Computed values

With r²SCAN+rVV10 with HSE06 band edges, we obtain for the Mg (0001) (P6_3/mmc)/Ca3PN (110) (Pm-3m) interface (remark: this method failed a lab check: a barrier's change between two metals on one substrate) an n-SBH of 1.44 eV and a p-SBH of 0.182 eV.